First-principles data

Within r2SCAN with spin–orbit coupling, valence-band holes in tetragonal cesium strontium niobium oxide (CsSr$_{2}$Nb$_{3}$O$_{10}$) (space group P4/mmm) is found to have a maximum PF/τ at room temperature of 20 ×10¹⁰ W/(m K² s), a maximum PF/τ at 600 K of 37 ×10¹⁰ W/(m K² s) and a maximum PF/τ at 900 K of 46 ×10¹⁰ W/(m K² s). Within HSE06 with spin–orbit coupling, valence-band holes in rhombohedral sodium tantalum nitride (NaTaN$_{2}$) (space group R$\bar{3}$m) is found to have a maximum S²σ/τ at room temperature for abs(S) ≥ 100 μV/K of 8.6 ×10¹⁰ W/(m K² s).